compound, symmetry, theory, remark, result
RbBiO3, R-3, r2SCAN, -, "unit-cell volume (hexagonal axes, Z = 6) 551.4 Å³"
Li7NbO6, R3, PBE, -, unit-cell volume (hexagonal axes) 395.1 Å³; number of atoms in the cell 42
CrCuPd6, P4/mmm, MACE-MPA-0 (machine-learned potential), not the ground state, unit-cell volume 119.2 Å³; number of atoms in the cell 8
Li4TaBiV2O12, R3, MACE-MPA-0 (machine-learned potential), -, unit-cell volume (hexagonal axes) 635.6 Å³; number of atoms in the cell 60; volume per atom 10.59 Å³